| Compound | Space group | Case | Theory | Isomer shift at Sn nuclei (CaSnO₃ or SnO₂ standard) [mm/s] | tin quadrupole splitting Δ [mm/s] | EFG V_zz (Sn) [×10²¹ V/m²] | EFG asymmetry (Sn) |
|---|---|---|---|---|---|---|---|
| As2 Se6 Sn1 Tl2 | P3̄ | Sn-119 Mossbauer data | r2SCAN+rVV10 | 1.55 | 0.11 | -1.29 | 0.00 |
| C₂₀H₂₀S₄Sn | I4̄ | Sn-119 Mossbauer data | r2SCAN+rVV10 | 1.04 | 0.27 | -3.26 | 0.00 |